DFT results

1. Fr3CsBr4I4 in Amm2, #38: PET-MAD-S 1.6 (machine-learned potential) lowest q = 0 optical phonon frequency ν_opt (minus sign if imaginary) 19.38 cm-1
2. CaZrCo2 in P4/mmm, #123, with the lattice vectors of CaZrIr2: HSE06 (remark: doubtful) lowest q = 0 optical phonon frequency ν_opt (minus sign if imaginary) 128.9 cm-1
3. AlB2P3 in P3m1, #156, at p = 4 GPa: PET-OMAD-S (machine-learned potential) lowest q = 0 optical phonon frequency ν_opt (minus sign if imaginary) 106.7 cm-1
4. Cs2WBr4I2 in I4/mmm, #139: SevenNet-l3i5 (machine-learned potential) lowest q = 0 optical phonon frequency ν_opt (minus sign if imaginary) 21.27 cm-1
5. AlAsO4 in F-43m: PET-OMat-S (machine-learned potential) lowest q = 0 optical phonon frequency ν_opt (minus sign if imaginary) -106.4 cm-1
6. ZrTe in P4/nmm, -1.2% biaxial strain in the (001) plane: r2SCAN+D3(BJ) lowest q = 0 optical phonon frequency ν_opt (minus sign if imaginary) 69.32 cm-1
7. SrCaPt2Ga in Imm2, #44, -1% isotropic strain within the (010) plane: r²SCAN lowest q = 0 optical phonon frequency ν_opt (minus sign if imaginary) 86.33 cm-1
8. V8Au in I4/mmm, +2% biaxial strain in the (001) plane: PET-OMat-S (machine-learned potential) lowest q = 0 optical phonon frequency ν_opt (minus sign if imaginary) 97.96 cm-1
9. Ca2AgIn in P4/mmm, #123: PET-OMat-S (machine-learned potential) lowest q = 0 optical phonon frequency ν_opt (minus sign if imaginary) 26.70 cm-1
10. Ca3ZnN2O in P4/mmm: PET-OMAD-S (machine-learned potential) lowest q = 0 optical phonon frequency ν_opt (minus sign if imaginary) 132.6 cm-1, mean phonon thermal conductivity κ_ph at a temperature of 300 K 6.802 W/(m K), lattice thermal conductivity perpendicular to the c axis at 300 K 6.826 W/(m K), c-axis κ_lat at 300 K 6.753 W/(m K), direction-averaged lattice contribution to the thermal conductivity at 300 K with every element isotopically pure 6.973 W/(m K)
11. SnGeTiO6 in P312, #149: PBEsol lowest q = 0 optical phonon frequency ν_opt (minus sign if imaginary) 106.7 cm-1, average ε_∞ 5.498, long-wavelength index of refraction (isotropic average) 2.345, birefringence Δn (n_e − n_o) -0.176
12. MgCdZnO3 in P3m1, #156: MACE-MPA-0 (machine-learned potential) lowest q = 0 optical phonon frequency ν_opt (minus sign if imaginary) 53.57 cm-1